Simulation summary

- Ba2PdUO6 in #12: r2SCAN+rVV10 bulk modulus B 97 GPa
- InGa2PBi2 in #119: PET-OMat-S (machine-learned potential) bulk modulus B 39 GPa